* Nb5CrMn6 (Immm): MACE-MPA-0 (machine-learned potential) volume of the unit cell (24 atoms) 337.5 Å³